First-principles data

EuNi2V2O8 in R-3
functional: r2SCAN+U
⟨V_Bader⟩(Eu): 18.5 Å³
⟨V_Bader⟩(Ni): 8.4 Å³
⟨V_Bader⟩(V): 7.3 Å³
⟨V_Bader⟩(O): 12.8 Å³

MoMn4SiC in Cmc21, orthorhombic
functional: r²SCAN
⟨V_Bader⟩(Mo): 15.2 Å³
⟨V_Bader⟩(Mn): 10.6 Å³
⟨V_Bader⟩(Si): 14.2 Å³
⟨V_Bader⟩(C): 9.5 Å³

NiPdAuZn in F-43m, cubic
functional: r²SCAN
⟨V_Bader⟩(Ni): 11.1 Å³
⟨V_Bader⟩(Pd): 15.9 Å³
⟨V_Bader⟩(Au): 18.3 Å³
⟨V_Bader⟩(Zn): 10.6 Å³

Cs2KCdF5 in Immm, orthorhombic
functional: r²SCAN
⟨V_Bader⟩(Cs): 34.2 Å³
⟨V_Bader⟩(K): 23.3 Å³
⟨V_Bader⟩(Cd): 13.7 Å³
⟨V_Bader⟩(F): 17.1 Å³

Y2Ag4Al3 in Fmmm, orthorhombic
functional: r²SCAN
⟨V_Bader⟩(Y): 15.9 Å³
⟨V_Bader⟩(Ag): 22.7 Å³
⟨V_Bader⟩(Al): 16.4 Å³

Nb5Pt4Zn in P4/mmm, tetragonal
functional: r²SCAN
⟨V_Bader⟩(Nb): 13.8 Å³
⟨V_Bader⟩(Pt): 19.1 Å³
⟨V_Bader⟩(Zn): 15.3 Å³

La2Ag4Al5 in Fmmm, orthorhombic
functional: r²SCAN
⟨V_Bader⟩(La): 23.6 Å³
⟨V_Bader⟩(Ag): 26.1 Å³
⟨V_Bader⟩(Al): 16.1 Å³

CsCrH3 in P63/mmc, hexagonal
functional: r²SCAN
⟨V_Bader⟩(Cs): 40.7 Å³
⟨V_Bader⟩(Cr): 14.0 Å³
⟨V_Bader⟩(H): 12.4 Å³

LiBaLuS3 in Cmcm, orthorhombic
functional: r²SCAN
⟨V_Bader⟩(Li): 3.2 Å³
⟨V_Bader⟩(Ba): 26.3 Å³
⟨V_Bader⟩(Lu): 13.9 Å³
⟨V_Bader⟩(S): 31.3 Å³

NbZnGa in Amm2, orthorhombic
functional: r²SCAN
⟨V_Bader⟩(Nb): 16.6 Å³
⟨V_Bader⟩(Zn): 13.5 Å³
⟨V_Bader⟩(Ga): 14.9 Å³

Cu12Sb3AsS16 in Amm2
functional: r²SCAN
⟨V_Bader⟩(Cu): 13.5 Å³
⟨V_Bader⟩(Sb): 20.1 Å³
⟨V_Bader⟩(As): 16.4 Å³
⟨V_Bader⟩(S): 23.2 Å³

Ti5MnCo4 in P4/mmm, tetragonal
functional: r²SCAN
⟨V_Bader⟩(Ti): 9.8 Å³
⟨V_Bader⟩(Mn): 16.2 Å³
⟨V_Bader⟩(Co): 16.7 Å³

CaSc2Pd9 in R-3m, rhombohedral
functional: r²SCAN
⟨V_Bader⟩(Ca): 13.6 Å³
⟨V_Bader⟩(Sc): 11.9 Å³
⟨V_Bader⟩(Pd): 19.2 Å³

CuGa8 in I4/mmm, tetragonal
functional: r²SCAN
⟨V_Bader⟩(Cu): 14.3 Å³
⟨V_Bader⟩(Ga): 17.0 Å³

Ni(UO2)2(AsO4)2·12H2O in P-1
functional: r2SCAN+U+rVV10
⟨V_Bader⟩(Ni): 9.0 Å³
⟨V_Bader⟩(U): 14.9 Å³
⟨V_Bader⟩(H): 1.9 Å³
⟨V_Bader⟩(As): 7.9 Å³
⟨V_Bader⟩(O): 17.6 Å³

ScNi4Ga in Cmmm, orthorhombic
functional: r²SCAN
⟨V_Bader⟩(Sc): 11.0 Å³
⟨V_Bader⟩(Ni): 13.4 Å³
⟨V_Bader⟩(Ga): 13.5 Å³

AgAu4Sb in Cmmm, orthorhombic
functional: r²SCAN
⟨V_Bader⟩(Ag): 16.2 Å³
⟨V_Bader⟩(Au): 19.5 Å³
⟨V_Bader⟩(Sb): 18.9 Å³

Na2Cr2TiS6 in C2/m, monoclinic
functional: r²SCAN
⟨V_Bader⟩(Na): 9.2 Å³
⟨V_Bader⟩(Cr): 9.6 Å³
⟨V_Bader⟩(Ti): 8.8 Å³
⟨V_Bader⟩(S): 27.5 Å³

CaY2Pt2 in P4/mbm, tetragonal
functional: r²SCAN
⟨V_Bader⟩(Ca): 16.6 Å³
⟨V_Bader⟩(Y): 16.8 Å³
⟨V_Bader⟩(Pt): 34.5 Å³

Ra2GdSbO6 in Fm-3m
functional: r²SCAN
⟨V_Bader⟩(Ra): 25.6 Å³
⟨V_Bader⟩(Gd): 13.9 Å³
⟨V_Bader⟩(Sb): 8.9 Å³
⟨V_Bader⟩(O): 14.0 Å³

Yb2Ag7 in Cmcm
functional: r²SCAN
⟨V_Bader⟩(Yb): 17.5 Å³
⟨V_Bader⟩(Ag): 20.9 Å³

CaAgSn in Imm2, orthorhombic
functional: r²SCAN
⟨V_Bader⟩(Ca): 14.7 Å³
⟨V_Bader⟩(Ag): 26.8 Å³
⟨V_Bader⟩(Sn): 32.4 Å³

TeO2 in C2/c, monoclinic
functional: r2SCAN+rVV10
⟨V_Bader⟩(Te): 17.9 Å³
⟨V_Bader⟩(O): 14.0 Å³

Y2CuZn2 in C2/m, monoclinic
functional: r²SCAN
⟨V_Bader⟩(Y): 17.7 Å³
⟨V_Bader⟩(Cu): 20.0 Å³
⟨V_Bader⟩(Zn): 23.6 Å³

Ba2Ag4Zn3In in P-4m2
functional: r²SCAN
⟨V_Bader⟩(Ba): 27.5 Å³
⟨V_Bader⟩(Ag): 25.6 Å³
⟨V_Bader⟩(Zn): 19.7 Å³
⟨V_Bader⟩(In): 25.5 Å³

Sc2Zn3 in Cmcm
functional: r²SCAN
⟨V_Bader⟩(Sc): 12.7 Å³
⟨V_Bader⟩(Zn): 21.4 Å³

Ag3FeO4 in I-42m, tetragonal
functional: r2SCAN+U
⟨V_Bader⟩(Ag): 18.7 Å³
⟨V_Bader⟩(Fe): 9.1 Å³
⟨V_Bader⟩(O): 13.1 Å³

Ba6Sb3IBr2 in C2/m, monoclinic
functional: r2SCAN+rVV10
⟨V_Bader⟩(Ba): 31.4 Å³
⟨V_Bader⟩(Sb): 59.2 Å³
⟨V_Bader⟩(I): 54.6 Å³
⟨V_Bader⟩(Br): 46.9 Å³

RbAlThSe4 in P21/m, monoclinic
functional: r2SCAN+rVV10
⟨V_Bader⟩(Rb): 28.9 Å³
⟨V_Bader⟩(Al): 5.7 Å³
⟨V_Bader⟩(Th): 22.1 Å³
⟨V_Bader⟩(Se): 37.6 Å³

Ra2GdTaO6 in Fm-3m, cubic
functional: r²SCAN
⟨V_Bader⟩(Ra): 25.8 Å³
⟨V_Bader⟩(Gd): 14.0 Å³
⟨V_Bader⟩(Ta): 8.9 Å³
⟨V_Bader⟩(O): 14.0 Å³

V2Ru5Ge in Pbam, orthorhombic
functional: r²SCAN
⟨V_Bader⟩(V): 9.0 Å³
⟨V_Bader⟩(Ru): 15.5 Å³
⟨V_Bader⟩(Ge): 12.1 Å³

YPt4Au in F-43m
functional: r²SCAN
⟨V_Bader⟩(Y): 13.7 Å³
⟨V_Bader⟩(Pt): 18.0 Å³
⟨V_Bader⟩(Au): 20.4 Å³